First-principles data

[PBE] Cd5HgZn2Se8 (P3m1): unit-cell volume (16 atoms) = 454.2 Å³
[HSE06] Sc2SbS (Pmmn): unit-cell volume (8 atoms) = 173.7 Å³
[LDA] GeTe (F-43m): unit-cell volume = 281.6 Å³, number of atoms in the cell = 8
[vdW-DF3-opt1] Y4Ir7Ge6 (Im-3m): unit-cell volume = 577.4 Å³, number of atoms in the cell = 34
[SevenNet-0 (machine-learned potential)] CaZnHf2O4F4 (Cm): unit-cell volume = 291.7 Å³, number of formula units Z = 2
[r2SCAN] AuCd2InSe4 (Cm): unit-cell volume (Z = 2) = 454.7 Å³, volume per atom = 28.42 Å³
[PBEsol] Sn2Si3 (Imma): unit-cell volume (20 atoms) = 505.7 Å³
[r2SCAN] Cu3ZnAl2 (Immm): unit-cell volume (24 atoms) = 305.0 Å³, volume per atom = 12.71 Å³